Task: estimate the mBEEF result for the point defect Sn(In) in tetragonal TaNbIn intermetallic [I4mm] (substituted fraction x = 1/9).
Answer: D(E) averaged from about 0.4 eV below to about 0.4 eV above EF 0.729 states/eV per atom

Task: estimate the HSE12s result for tetragonal Ti8Fe6IrPt intermetallic [I4/mmm] (-3% biaxial (110) strain at constant perpendicular cell length).
Answer: D(E) averaged from about 0.4 eV below to about 0.4 eV above EF 0.364 states/eV per atom

Q: What does r2SCAN give for orthorhombic Y2Rh4GaB3C2 [Amm2]?
A: The D(E) averaged from about 0.4 eV below to about 0.4 eV above EF is 0.357 states/eV per atom and the max. Γ phonon freq. (computed cell) is 1218 cm⁻¹.

Q: What does r2SCAN+rVV10 give for the point defect Zr(W) (site 3 of 3) in trigonal Nb4W3C3N4 [P3m1] (with 8.33% zirconium)?
A: The D(E) averaged from about 0.4 eV below to about 0.4 eV above EF is 0.212 states/eV per atom.

Task: estimate the HSE06 result for the point defect Li(Pt) in tetragonal Pt2Si (substituted fraction x = 1/32).
Answer: D(E) averaged from about 0.4 eV below to about 0.4 eV above EF 0.229 states/eV per atom

Q: What does HISS give for triclinic Sc5CNCl7 [P-1] (far configuration)?
A: The D(E) averaged from about 0.4 eV below to about 0.4 eV above EF is 0.168 states/eV per atom.

Q: What does OFR2 give for rhombohedral HfW2C2 (hafnium tungsten carbide) [R-3m]?
A: The D(E) averaged from about 0.4 eV below to about 0.4 eV above EF is 0.425 states/eV per atom.

Q: What does r2SCAN+SOC give for the point defect Pb(In) in cubic Pd7In intermetallic [Fm-3m] (substituted fraction x = 1/4)?
A: The D(E) averaged from about 0.4 eV below to about 0.4 eV above EF is 1.125 states/eV per atom.

Task: estimate the PBEsol result for In substituting for Ga in VGaO3 [P63/mmc] (1 in 8).
Answer: D(E) averaged from about 0.4 eV below to about 0.4 eV above EF 0.592 states/eV per atom, spin polarisation near the Fermi level 99.41 %, net μ_spin per cell 16 Bohr magnetons and largest on-site spin moment 1.699 Bohr magnetons

Task: estimate the TASK result for orthorhombic ordered Hf2.5Ti2.5Ge3 [Amm2].
Answer: D(E) averaged from about 0.4 eV below to about 0.4 eV above EF 0.498 states/eV per atom

Task: estimate the HSE03 result for Li substituting for Ga (5-fold site) in LaZnGa3 [I4mm] (1 in 15).
Answer: D(E) averaged from about 0.4 eV below to about 0.4 eV above EF 0.255 states/eV per atom

Task: estimate the optPBE-vdW result for triclinic Pt4Cu5Al intermetallic [P-1].
Answer: D(E) averaged from about 0.4 eV below to about 0.4 eV above EF 0.380 states/eV per atom

Task: estimate the HSE12s result for triclinic La3Y2ScTe6 (lanthanum yttrium scandium telluride) [P-1].
Answer: D(E) averaged from about 0.4 eV below to about 0.4 eV above EF 0.521 states/eV per atom

Task: estimate the PBEsol result for the neutral point defect Mn(Hf) in cubic HfNbMn2 intermetallic [Fm-3m] (simulation box of 32 atoms).
Answer: D(E) averaged from about 0.4 eV below to about 0.4 eV above EF 0.826 states/eV per atom, spin polarisation near the Fermi level -28.70 % and largest on-site spin moment 2.189 Bohr magnetons

Q: What does HSE06 give for tetragonal ordered Mg0.5Zn0.5Y2ScN [I4/mmm]?
A: The D(E) averaged from about 0.4 eV below to about 0.4 eV above EF is 0.450 states/eV per atom, the polycrystalline shear modulus in the Voigt-Reuss-Hill approximation is 63.30 GPa, the E_VRH is 153.0 GPa, the max. Γ phonon freq. (computed cell) is 513.4 cm⁻¹, the VRH Poisson's ratio is 0.209 and the polycrystalline longitudinal elastic wave velocity vl is 6.190 km s⁻¹.

Task: estimate the r2SCAN result for Cr substituting for Nb in C40 NbSi2 [P6422] (16.7% Cr).
Answer: D(E) averaged from about 0.4 eV below to about 0.4 eV above EF 0.343 states/eV per atom

Q: What does PBEsol give for orthorhombic MgZr6Al intermetallic [Cmmm] (Cmmm configuration)?
A: The D(E) averaged from about 0.4 eV below to about 0.4 eV above EF is 0.880 states/eV per atom and the relative energy vs. P4/mmm ordering is -4.506 meV/atom.

Q: What does r2SCAN give for orthorhombic NiAg8In5 intermetallic [Amm2] (P = 10 GPa)?
A: The D(E) averaged from about 0.4 eV below to about 0.4 eV above EF is 0.303 states/eV per atom.

Q: What does PBEsol give for triclinic V3Se4 (vanadium selenide) [P-1] ([100] axis strained uniaxially by +0.75%)?
A: The D(E) averaged from about 0.4 eV below to about 0.4 eV above EF is 0.628 states/eV per atom, the largest on-site spin moment is 1.579 Bohr magnetons, the strain-induced change in total energy is 0.422 meV/atom and the uniaxial stress σ (positive in tension) is 1.077 GPa.

Task: estimate the SOGGA result for trigonal Mn2Co3Zn intermetallic [P-3m1].
Answer: D(E) averaged from about 0.4 eV below to about 0.4 eV above EF 0.990 states/eV per atom, spin polarisation near the Fermi level 56.46 % and largest on-site spin moment 2.502 Bohr magnetons

Q: What does PBEsol give for a neutral Ta vacancy (site 2 of 3) in TiTa3Mo4 [P4/mmm] (32-atom cell)?
A: The D(E) averaged from about 0.4 eV below to about 0.4 eV above EF is 0.971 states/eV per atom.

Q: What does r2SCAN-L give for the neutral point defect Va(S) (site 2 of 2) in monoclinic Y4SiSeS2 [P2/m] (simulation box of 32 atoms)?
A: The D(E) averaged from about 0.4 eV below to about 0.4 eV above EF is 0.358 states/eV per atom.

Q: What does PBEsol give for hexagonal Zr4MoN3 (zirconium molybdenum nitride) [P6_3/mmc]?
A: The D(E) averaged from about 0.4 eV below to about 0.4 eV above EF is 0.643 states/eV per atom.

Task: estimate the LDA result for rhombohedral SrMoF6 (strontium molybdenum fluoride) [R-3] (remark: doubtful: the average over energy may be far from the value at the Fermi level itself, and can even change the other way).
Answer: D(E) averaged from about 0.4 eV below to about 0.4 eV above EF 0.515 states/eV per atom

Task: estimate the HSE06 result for Cu3AsSe2S2 [Cmm2].
Answer: D(E) averaged from about 0.4 eV below to about 0.4 eV above EF 0.188 states/eV per atom and excess enthalpy over a mechanical mixture of P-43m Cu3AsS4 and P-43m Cu3AsSe4 7.782 meV/atom

Task: estimate the r2SCAN result for orthorhombic SrRuSe3 (strontium ruthenium selenide) [Pnma].
Answer: D(E) averaged from about 0.4 eV below to about 0.4 eV above EF 0.904 states/eV per atom, polycrystalline shear modulus in the Voigt-Reuss-Hill approximation 20.82 GPa, E_VRH 56.54 GPa, VRH Poisson's ratio 0.358, polycrystalline longitudinal elastic wave velocity vl 3.865 km s⁻¹ and polycrystalline transverse sound velocity 1.819 km s⁻¹

Task: estimate the rev-vdW-DF2 result for Sc3In3Sn2GeAl3 [P-1].
Answer: D(E) averaged from about 0.4 eV below to about 0.4 eV above EF 0.440 states/eV per atom

Q: What does PBEsol give for trigonal ordered MoReS1.5Te2.5 [P3m1]?
A: The D(E) averaged from about 0.4 eV below to about 0.4 eV above EF is 0.497 states/eV per atom, the spin polarisation near the Fermi level is 4.29 % and the largest on-site spin moment is 0.219 Bohr magnetons.

Task: estimate the r2SCAN-L result for hexagonal ordered YAgSi0.5Ge0.5 [P-6m2] ((1,1) superlattice).
Answer: D(E) averaged from about 0.4 eV below to about 0.4 eV above EF 0.349 states/eV per atom

Task: estimate the r2SCAN result for monoclinic ordered Sn0.1875Ge0.4375Si0.375 [Cm].
Answer: D(E) averaged from about 0.4 eV below to about 0.4 eV above EF 0.046 states/eV per atom

Task: estimate the r2SCAN result for triclinic Ca2MgTl4Al2 intermetallic [P1].
Answer: D(E) averaged from about 0.4 eV below to about 0.4 eV above EF 0.365 states/eV per atom

Q: What does r2SCAN give for the point defect K(La) (next to 4 Ga and 8 Si) in orthorhombic La2GaSi3 (lanthanum gallium silicide) [Fmmm] (with 12.5% potassium)?
A: The D(E) averaged from about 0.4 eV below to about 0.4 eV above EF is 0.494 states/eV per atom.